Simulation summary

Task: estimate the PET-OMat-S (machine-learned potential) result for Ca2FeVO6 [P4/mmm].
Answer: unit cell volume 114.5 Å³ and number of formula units Z 1

Q: What does r2SCAN give for InAlSe3S2 [Cc]?
A: The cell volume V (Z = 4) is 742.6 Å³.

Q: What does r2SCAN give for Nb$_{9}$Ir$_{2}$N$_{8}$ [R3m]?
A: The volume of the conventional unit cell (hexagonal axes) is 663.5 Å³ and the number of formula units Z is 3.

Task: estimate the HSE12s result for MgPbMn<sub>2</sub>Te<sub>4</sub> [R3m] (remark: not the ground state).
Answer: volume of the unit cell (hexagonal axes) 877.7 Å³, number of formula units Z 3 and volume per atom 36.57 Å³

Task: estimate the PBEsol result for Ni$_{4}$MoV [Pmmn].
Answer: unit cell volume 137.2 Å³ and number of formula units Z 2

Q: What does r2SCAN give for Ta$_{4}$Hf$_{2}$C$_{5}$ [R-3m]?
A: The unit cell volume (hexagonal axes) is 406.2 Å³ and the number of atoms in the cell is 33.

Q: What does SG4 give for beta-MoGe$_{2}$ [I4/mmm]?
A: The volume of the conventional unit cell is 88.79 Å³ and the number of atoms in the cell is 6.

Q: What does SevenNet-l3i5 (machine-learned potential) give for Sn$_{3}$HfSe$_{8}$ [I-42m]?
A: The unit cell volume (24 atoms) is 628.8 Å³.

Q: What does MS1 give for NH4At [P-43m]?
A: The unit cell volume (6 atoms) is 87.91 Å³ and the volume per atom is 14.65 Å³.

Q: What does r2SCAN+D4 give for ZrGeTe$_{4}$ [Cmc2$_{1}$]?
A: The volume of the unit cell is 729.1 Å³, the number of atoms in the cell is 24 and the volume per atom is 30.38 Å³.

Task: estimate the PBEsol result for L12 Pd$_{3}$Cr.
Answer: unit cell volume 56.83 Å³ and number of atoms in the cell 4

Q: What does vdW-DF3-opt2 give for ZnHfS2O [Cc]?
A: The conventional cell volume is 347.7 Å³ and the number of atoms in the cell is 20.

Q: What does r2SCAN give for Sn$_{2}$Au$_{2}$Sr [P2$_{1}$/m]?
A: The unit cell volume (Z = 2) is 251.9 Å³.

Task: estimate the MS2 result for antiferroelectric orthorhombic HfPbO$_{3}$.
Answer: conventional cell volume 556.8 Å³ and number of formula units Z 8

Q: What does rev-vdW-DF2 give for Sb2Te [P21/m]?
A: The cell volume is 196.0 Å³ and the number of atoms in the cell is 6.

Q: What does r2SCAN give for SrScPt [P4/nmm]?
A: The volume of the conventional unit cell is 162.7 Å³, the number of atoms in the cell is 6 and the volume per atom is 27.12 Å³.

Q: What does r2SCAN+rVV10 give for Zn$_{3}$KCs$_{2}$As$_{3}$ [P6$_{3}$/mcm]?
A: The unit cell volume is 520.4 Å³, the number of formula units Z is 2 and the volume per atom is 28.91 Å³.

Q: What does rigid-ion Morse (force field) give for Ti$_{2}$Mg$_{2}$SrO$_{7}$ [Imm2] (remark: doubtful)?
A: The unit cell volume is 268.8 Å³ and the number of formula units Z is 2.

Task: estimate the vdW-DF-C09 result for AlLu [Pm-3m].
Answer: volume of the unit cell (2 atoms) 41.94 Å³

Task: estimate the PET-OMat-S+D3(BJ) (machine-learned potential) result for Ga$_{2}$TeSe [P-3m1].
Answer: unit-cell volume 218.2 Å³ and number of formula units Z 2

Q: What does PBEsol give for Zn$_{5}$MgO$_{6}$ [R3]?
A: The unit cell volume (hexagonal axes, 36 atoms) is 425.4 Å³ and the volume per atom is 11.82 Å³.

Task: estimate the r2SCAN result for PtBa$_{7}$Na [I4mm].
Answer: unit cell volume (Z = 2) 1037 Å³

Q: What does r2SCAN+rVV10 give for MoTaNbC3 [P4mm]?
A: The unit cell volume (Z = 2) is 131.5 Å³.

Q: What does PBEsol give for ordered Ge$_{0.3}$Si$_{0.7}$ [R3m]?
A: The cell volume (hexagonal axes, 30 atoms) is 623.5 Å³.